Simulation summary

CuMnPt₈ (P4/m, no. 83); mBEEF (remark: not the ground state); net magnetic moment 4.72 μB/formula unit
IrIn2BiO8 (Cmmm); r²SCAN+rVV10 (remark: not the ground state); net magnetic moment 1.99 μB/formula unit
Ca₆O₉Y₂ (P-3m1, no. 164); r²SCAN; net magnetic moment 0.00 μB/formula unit
hexagonal CuS; r²SCAN+rVV10; net magnetic moment 0.00 μB/formula unit
NaSe₄Ti₂V (P-3m1, no. 164); r²SCAN+rVV10; net magnetic moment 0.00 μB/formula unit
O₆SnTa₂ (C2/c, no. 15); HSEsol; net magnetic moment 0.00 μB/formula unit
Rh₂RuV₃ (Cmmm, no. 65); r²SCAN; net magnetic moment 0.00 μB/formula unit
AsCu₃S₃Se (Cm, no. 8); HSE06; net magnetic moment 0.00 μB/formula unit
NiPtSc (Pnma, no. 62); r²SCAN; net magnetic moment 0.4 μB/formula unit
ZrTi3Co4 (P4/mmm); PBE; net magnetic moment 3.49 μB/formula unit
CdInLuZr₅ (P4/mmm, no. 123); r²SCAN+rVV10 (remark: the magnetic order is undecided); net magnetic moment 0.47 μB/formula unit
CdCs₂F₅ (P4/mmm, no. 123); r²SCAN; net magnetic moment 1.00 μB/formula unit
O₂V (Pbca, no. 61); HSE06; net magnetic moment 1.00 μB/formula unit
CoRuI5 (C2/m); r²SCAN+U+rVV10 (remark: the magnetic order is undecided); net magnetic moment 2.00 μB/formula unit
HHoS (P-6m2, no. 187); PBEsol+SOC (remark: another spin order may be lower); net magnetic moment 3.83 μB/formula unit
FO₇Ta₃ (Pmmn, no. 59); r²SCAN+rVV10; net magnetic moment 0.00 μB/formula unit
DyP₂Pd₄ (P4₂/mnm, no. 136); r²SCAN (remark: 4f moments left out); net magnetic moment 0.00 μB/formula unit
Au₃NiPt₃Sn (Amm2, no. 38); PBEsol; net magnetic moment 0.34 μB/formula unit
LuTc2Si2 (I4/mmm); r²SCAN (remark: the magnetic order is undecided); net magnetic moment 0.52 μB/formula unit
Cu₇Ni₅ (Cmmm, no. 65); HSE06; net magnetic moment 3.03 μB/formula unit
CuHgMnO₄ (Cmcm, no. 63); r²SCAN (remark: another spin order may be lower); net magnetic moment 3.39 μB/formula unit
GaIrMn (I4mm, no. 107); OFR2 (remark: not the ground state); net magnetic moment 1.37 μB/formula unit
Al₄C₇Hf₂Si₂ (R-3m, no. 166); r²SCAN; net magnetic moment 0.00 μB/formula unit
B₃Ru₂ (P6₃/mmc, no. 194); r²SCAN; net magnetic moment 0.00 μB/formula unit
NiPd (R-3m, no. 166); PBEsol; net magnetic moment 1.01 μB/formula unit
BeF₄Mg (Cmcm, no. 63); PBE; net magnetic moment 0.00 μB/formula unit
ZnNi2Br6 (P-31m); HSE06 (remark: another spin order may be lower); net magnetic moment 4.00 μB/formula unit
Ag₂FeS₄Si (Fmm2, no. 42); TM; net magnetic moment 0.00 μB/formula unit
YScO2 (R-3m); r²SCAN+rVV10; net magnetic moment 0.00 μB/formula unit
Ge2NbO6 (P21/c); r²SCAN; net magnetic moment 0.00 μB/formula unit
Ni₅Pt (P2/m, no. 10); PBE (remark: another spin order may be lower); net magnetic moment 3.55 μB/formula unit
CuO₆PtW (Pc, no. 7); r²SCAN+U; net magnetic moment 0.00 μB/formula unit